Computed values

| Crystal | Space group | Method | Remark | Result |
|---|---|---|---|---|
| CrRuCl6 | R3 | r²SCAN+U | - | total spin moment per formula unit 0.00 μB |
| TlCuAsO4 | C2/c | r²SCAN+U | - | magnetic moment 0.00 μB/formula unit |
| shandite Sn₂Co₃S₂ | - | PBE0 | - | net moment m per formula unit 3.00 μB |
| monoclinic GdNO₅H₂ | P2₁ | AM05 | in its own antiferromagnetic order | total magnetic moment 0.00 μB/formula unit |
| orthorhombic SnCr₃O₈ | Pmmm | MS2 | another spin order may be lower | net magnetic moment 6.0 μB/formula unit |
| tetragonal CoO | P4₂/mmc | PW91 | doubtful | magnetic moment per formula unit 0.43 μB |
| rhombohedral RuTiF₆ | R3̄ | r2SCAN | - | total spin moment 0.00 μB/formula unit |
| monoclinic V₄NiCoO₁₂ | C2 | r2SCAN | - | net moment m per formula unit 1.01 μB |
| rhombohedral ZrScN | R3m | r2SCAN | - | net moment 0.00 μB/formula unit |
| tetragonal NiNa₂Br₅ | I4mm | PBEsol | another spin order may be lower | total magnetic moment per formula unit 1.00 μB |
| orthorhombic FeMnLa | Imma | LDA (VWN) | another spin order may be lower | net magnetic moment 3.84 μB per formula unit |
| cubic CdNi₆La₁₂ | Im3̄ | r2SCAN | - | magnetic moment 0.00 μB/formula unit |
| monoclinic CrLi₂Cl₄ | C2/m | r²SCAN+rVV10 | - | magnetic moment 0.00 μB/formula unit |
| Sb2Te3 | Pmm2 | r²SCAN+D4 | - | net magnetic moment 0.00 μB per formula unit |
| Ag2Zn2Mo3O12 | P1 | r²SCAN+U | - | net moment m per formula unit 0.00 μB |
| tetragonal Zn₃PF₃ | I4mm | r²SCAN+rVV10 | - | total magnetic moment 0.00 μB per formula unit |
| trigonal W₂Ba₃O₉ | P3̄m1 | r2SCAN | - | magnetic moment 0.00 μB per formula unit |
| monoclinic MnCaF₅ | C2/c | r²SCAN+U | - | net magnetic moment 0.00 μB per formula unit |
| monoclinic Ca₅P₈ | C2/m | r2SCAN | - | net moment per formula unit 0.00 μB |
| monoclinic K₇GeO₈P | P2₁ | HSE06 | - | magnetic moment per formula unit 0.00 μB |
| Zr3VS8 | P2/m | r²SCAN+rVV10 | another spin order may be lower | magnetic moment 1.02 μB/formula unit |
| orthorhombic Al₂Zn₂Gd | Fmmm | HSE06 | another spin order may be lower | magnetic moment 7.12 μB per formula unit |
| orthorhombic GeSb₂ | Pnma | r2SCAN | - | total magnetic moment 0.00 μB/formula unit |
| C14 Co₂Nb | P6₃/mmc | TPSS | - | total spin moment 1.36 μB/formula unit |
| La2MnHfO6 | P21/c | r²SCAN+U | - | net moment m per formula unit 0.00 μB |
| L11 CuNi | R3̄m | PBE | - | total magnetic moment 0.15 μB/formula unit |
| cubic RhAsSe | P2₁3 | r2SCAN | - | total magnetic moment 0.00 μB per formula unit |
| tetragonal MoNi₃F₁₂ | I4/mmm | r2SCAN | another spin order may be lower | total spin moment per formula unit 1.86 μB |
| trigonal Ni₅Li₂O₆ | P3̄m1 | r²SCAN+U+rVV10 | the magnetic order is undecided | total magnetic moment 0.00 μB per formula unit |
| monoclinic Ga₂CuSi₄O₁₂ | P2₁ | r²SCAN+U+rVV10 | the magnetic order is undecided | magnetic moment 1.00 μB per formula unit |
| tetragonal Bi₂OsTi₄ | I4/mcm | r2SCAN | - | net magnetic moment 0.00 μB/formula unit |
| Cs2LuCl5 | Fddd | PBE | - | magnetic moment 0.00 μB per formula unit |